1. CsCl-type MgRh (Pm-3m): r2SCAN meta-GGA shear modulus μ 66.2 GPa, Young's modulus 170 GPa, Poisson's ratio 0.28, D_calc 7.16 g/cm3, bulk modulus 129 GPa, universal anisotropy index A^U 0.24
2. Sr3Mg2Zn4 (C2/m, no. 12): r2SCAN meta-GGA shear modulus μ 9.6 GPa, Young's modulus 26.1 GPa, Poisson's ratio 0.36, D_calc 3.88 g/cm3, bulk modulus 27.7 GPa, universal anisotropy index A^U 5.2
3. La2Mg7 (R-3m, no. 166): r2SCAN meta-GGA shear modulus μ 21.4 GPa, Young's modulus 54.1 GPa, Poisson's ratio 0.26, D_calc 3.06 g/cm3, bulk modulus 37.9 GPa, universal anisotropy index A^U 0.16
4. Ag5Al4 (C2/m, no. 12): r2SCAN meta-GGA shear modulus μ 32.4 GPa, Young's modulus 87.9 GPa, Poisson's ratio 0.36, D_calc 7.27 g/cm3, bulk modulus 101 GPa, universal anisotropy index A^U 0.77
5. V8Ru (I4/mmm, no. 139): r2SCAN meta-GGA shear modulus μ 45.2 GPa, Young's modulus 127 GPa, Poisson's ratio 0.40, D_calc 7.12 g/cm3, bulk modulus 213 GPa, universal anisotropy index A^U 1.5
6. Y2MgZn16 (R3m): r2SCAN meta-GGA shear modulus μ 59.8 GPa, Young's modulus 147 GPa, Poisson's ratio 0.23, D_calc 6.93 g/cm3, bulk modulus 90.8 GPa, universal anisotropy index A^U 0.05
7. MgCuIn2 (Cmcm, no. 63): r2SCAN meta-GGA shear modulus μ 27.5 GPa, Young's modulus 72.6 GPa, Poisson's ratio 0.32, D_calc 6.56 g/cm3, bulk modulus 66.8 GPa, universal anisotropy index A^U 0.93
8. AgCrF4 (P2_1/c, no. 14): r²SCAN+U shear modulus μ 27.2 GPa, Young's modulus 71.2 GPa, Poisson's ratio 0.31, D_calc 5.08 g/cm3, bulk modulus 53.6 GPa, universal anisotropy index A^U 2.5
9. LiSi6N4 (Cc, no. 9): r2SCAN meta-GGA shear modulus μ 93 GPa, Young's modulus 225 GPa
10. NiCu5Zn2 (P4/mmm): r2SCAN meta-GGA shear modulus μ 53.0 GPa, Young's modulus 143 GPa, Poisson's ratio 0.35, D_calc 8.98 g/cm3, bulk modulus 157 GPa, universal anisotropy index A^U 2.2
11. ordered Ni3Ga0.5Al0.5 (P4/mmm, no. 123): r2SCAN meta-GGA shear modulus μ 96.3 GPa, Young's modulus 250 GPa, Poisson's ratio 0.30, D_calc 8.45 g/cm3, bulk modulus 203 GPa, universal anisotropy index A^U 1.3
12. SrIrGaAl3 (Pmma, no. 51): r2SCAN meta-GGA shear modulus μ 49.0 GPa, Young's modulus 119 GPa, Poisson's ratio 0.22, D_calc 6.04 g/cm3, bulk modulus 68.5 GPa, universal anisotropy index A^U 0.57
13. CaTiGeO5 (C2/c): r2SCAN meta-GGA shear modulus μ 36.8 GPa, Young's modulus 100 GPa, Poisson's ratio 0.36, D_calc 4.13 g/cm3, bulk modulus 118 GPa, universal anisotropy index A^U 50
14. La2NiIr2 (Immm, no. 71): r2SCAN meta-GGA shear modulus μ 23.9 GPa, Young's modulus 67.1 GPa, Poisson's ratio 0.40, D_calc 11.4 g/cm3, bulk modulus 116 GPa, universal anisotropy index A^U 2.9
15. (C2H6)(CH4)(HCl)2(PClF2) (P1, no. 1): r²SCAN+rVV10 shear modulus μ 2 GPa, Young's modulus 6 GPa
16. Co21Ge2B6 (Fm-3m, no. 225): r2SCAN meta-GGA shear modulus μ 88.1 GPa, Young's modulus 236 GPa, Poisson's ratio 0.34, D_calc 8.59 g/cm3, bulk modulus 239 GPa, universal anisotropy index A^U 0.41
17. TaVO4 (C2/m, no. 12): r²SCAN+U shear modulus μ 66.5 GPa, Young's modulus 178 GPa, Poisson's ratio 0.34, D_calc 6.40 g/cm3, bulk modulus 187 GPa, universal anisotropy index A^U 0.90
18. Rb5SiO4(OH) (C2/m, no. 12): r2SCAN meta-GGA shear modulus μ 14.3 GPa, Young's modulus 37.5 GPa, Poisson's ratio 0.31, D_calc 3.90 g/cm3, bulk modulus 32.4 GPa, universal anisotropy index A^U 0.34
19. SrTh2ON2 (I4/mmm, no. 139): r2SCAN meta-GGA shear modulus μ 80 GPa, Young's modulus 203 GPa
20. K2NaMnF6 (I4/mmm, no. 139): r²SCAN+U shear modulus μ 22.0 GPa, Young's modulus 57.4 GPa, Poisson's ratio 0.31, D_calc 3.15 g/cm3, bulk modulus 49.5 GPa, universal anisotropy index A^U 0.69
21. Zr3Fe8Ge (R3m, no. 160): r2SCAN meta-GGA shear modulus μ 70.2 GPa, Young's modulus 182 GPa, Poisson's ratio 0.29, D_calc 7.63 g/cm3, bulk modulus 147 GPa, universal anisotropy index A^U 0.21
22. YRu2Ge2B (P4/mmm, no. 123): r2SCAN meta-GGA shear modulus μ 83.0 GPa, Young's modulus 214 GPa, Poisson's ratio 0.29, D_calc 7.97 g/cm3, bulk modulus 170 GPa, universal anisotropy index A^U 1.3
23. Ti2TaSe4 (C2/m, no. 12): r2SCAN meta-GGA shear modulus μ 49 GPa, Young's modulus 123 GPa
24. Ba3YScS6 (R-3c, no. 167): r²SCAN+rVV10 shear modulus μ 34.0 GPa, Young's modulus 84.9 GPa, Poisson's ratio 0.25, D_calc 4.23 g/cm3, bulk modulus 55.7 GPa, universal anisotropy index A^U 0.19